DFT results

At the HSE06 level, ordered CuIn₀.₅Al₀.₅Se₀.₅S₁.₅ (space group P1, #1) shows a conventional cell volume of 166.8 Å³ and a number of atoms in the cell of 8.
At the r²SCAN+rVV10 level, RbI (space group P63/mmc) shows a conventional cell volume of 194.9 Å³ and a number of formula units Z of 2.
According to PBE, AlCoNi (space group F4̄3m, #216) has a conventional cell volume (Z = 4) of 165.3 Å³.
At the PBEsol+D3(BJ) level, CsKRb2Ca4As4 (space group I4mm) shows a conventional cell volume of 769.3 Å³ and a number of atoms in the cell of 24.
At the MACE-MPA-0+D3(BJ) (machine-learned potential) level, ordered Hf₀.₅Ti₀.₅O₂ (space group P2/c, #13) shows a conventional cell volume (12 atoms) of 153.4 Å³.
According to PBEsol, MnCuIn₂S₄ (space group Amm2, #38) has a conventional cell volume of 349.2 Å³ and a number of atoms in the cell of 16.
At the MACE-MPA-0 (machine-learned potential) level, Al₂Ga₂PSb₃ (space group P4̄m2, #115) shows a conventional cell volume of 219.3 Å³, a number of formula units Z of 1 and a volume per atom of 27.41 Å³.
At the HSE06+D3 level, Na2Sn2S3 (space group C2/m) shows a conventional cell volume of 340.5 Å³ and a number of formula units Z of 2.
At the r²SCAN+rVV10 level, CoYBr (space group P3̄m1, #164) shows a conventional cell volume (6 atoms) of 141.8 Å³ and a volume per atom of 23.64 Å³.
According to HSE06, Hf₂CN (space group R3̄m, #166) has a conventional cell volume (hexagonal axes) of 144.5 Å³, a number of formula units Z of 3 and a volume per atom of 12.04 Å³.
At the r2SCAN level, SnTe (space group R3m) shows a conventional cell volume (hexagonal axes, 6 atoms) of 195.6 Å³.
According to PET-OMAD-S (machine-learned potential), GaInS₃ (space group C2/m, #12) has a conventional cell volume of 429.0 Å³ and a number of atoms in the cell of 20.
At the PBE level, NiCoGe₂Si₂ (space group R3m, #160) shows a conventional cell volume (hexagonal axes) of 259.9 Å³ and a number of atoms in the cell of 18.
According to PBEsol, FeAsSe (space group Pmn2₁, #31) has a conventional cell volume (Z = 2) of 93.12 Å³ and a volume per atom of 15.52 Å³.
According to r2SCAN, MgBe2O3 (space group Cmc21) has a conventional cell volume of 195.8 Å³ and a number of atoms in the cell of 24.
At the PBE level, CoFe₃Al (space group Cm, #8) shows a conventional cell volume of 117.9 Å³ and a number of atoms in the cell of 10.
At the vdW-DF3-opt2 level, L21 AlHfPd₂ shows a conventional cell volume (16 atoms) of 260.0 Å³ and a volume per atom of 16.25 Å³.
At the MACE-MPA-0 (machine-learned potential) level, ScCsS₂ (space group P6₃/mmc, #194) shows a conventional cell volume of 209.9 Å³, a number of atoms in the cell of 8 and a volume per atom of 26.24 Å³.
According to Stillinger-Weber (force field), cadmium monosulfide (space group P3m1, #156) has a conventional cell volume of 397.4 Å³, a number of atoms in the cell of 16 and a volume per atom of 24.83 Å³.
At the r2SCAN level, Mn₅Ge₃ (space group P6₃/mcm, #193) shows a conventional cell volume of 224.0 Å³ and a number of atoms in the cell of 16.
According to r²SCANh, Pb₂RbCl₅ (space group P2₁/c, #14) has a conventional cell volume of 916.2 Å³ and a number of atoms in the cell of 32.
At the r²SCAN+U level, V₂TaCrO₆ (space group R3, #146) shows a conventional cell volume (hexagonal axes) of 320.7 Å³, a number of formula units Z of 3 and a volume per atom of 10.69 Å³.
According to PBEsol, BaSrHfTiO6 (space group F-43m) has a conventional cell volume of 524.2 Å³ and a number of formula units Z of 4.
At the PET-OMat-S (machine-learned potential) level, inverse Heusler Mn2RuSn (space group F-43m) shows a conventional cell volume of 246.6 Å³ and a number of atoms in the cell of 16.
At the r²SCAN+D3(BJ) level, BiSb₃Se₆ (space group Pm, #6) shows a conventional cell volume (Z = 1) of 277.5 Å³.
According to PBEsol, NiNbGe₂Si₂ (space group C2, #5) has a conventional cell volume of 174.9 Å³ and a number of atoms in the cell of 12.
According to r²SCAN+rVV10, ordered Sn₀.₅Ge₀.₅Te (space group Cm, #8) has a conventional cell volume of 236.3 Å³ and a number of atoms in the cell of 8.
At the GFN1-xTB (tight binding) level, indium monophosphide (space group P4₂/mnm, #136) shows a conventional cell volume of 226.6 Å³ and a number of formula units Z of 4.
According to r2SCAN, NpNiBaN₃ (space group Cmcm, #63) has a conventional cell volume of 368.4 Å³ and a number of formula units Z of 4.
According to r2SCAN, MoGdBa₂O₆ (space group I4/m, #87) has a conventional cell volume of 302.0 Å³ and a number of formula units Z of 2.
According to HISS, zirconium monotelluride (space group P6̄m2, #187) has a conventional cell volume of 47.29 Å³ and a number of formula units Z of 1.
At the SevenNet-l3i5 (machine-learned potential) level, W3Ta (space group Ama2) shows a conventional cell volume of 267.3 Å³, a number of formula units Z of 4 and a volume per atom of 16.71 Å³.